crystal, space group, theory, result
La2Zn5Ge3 (lanthanum zinc germanide), Ibam, r2SCAN, unscreened plasma energy of the conduction electrons 3.07 eV; lowest principal unscreened plasma frequency 2.35 eV; lowest plasmon frequency 13.41 eV; solar absorptance αs (opaque) 41 %; daylight transmittance of a 10 nm film 19 %; width of the hyperbolic region 0.00 eV
EuAuP (europium gold phosphide), P63/mmc, r2SCAN, unscreened plasma energy of the conduction electrons 1.59 eV; lowest principal unscreened plasma frequency 1.02 eV; lowest plasmon frequency 13.90 eV; solar absorptance αs (opaque) 61 %; daylight transmittance of a 10 nm film 31 %; width of the hyperbolic region 0.00 eV
ThRhP (thorium rhodium phosphide), P63/mmc, r2SCAN, unscreened plasma energy of the conduction electrons 2.58 eV; lowest principal unscreened plasma frequency 1.84 eV; lowest plasmon frequency 15.93 eV; solar absorptance αs (opaque) 53 %; daylight transmittance of a 10 nm film 30 %; width of the hyperbolic region 0.14 eV
MgXe2, P4/nmm, r2SCAN+rVV10, unscreened plasma energy of the conduction electrons 2.06 eV; lowest principal unscreened plasma frequency 0.00 eV; lowest plasmon frequency 2.90 eV; width Δ(ħω) of the transparency band above the plasmon 5.13 eV; negative of the ratio of the real to the imaginary part of the permittivity at 633 nm 0.88; solar absorptance αs (opaque) 46 %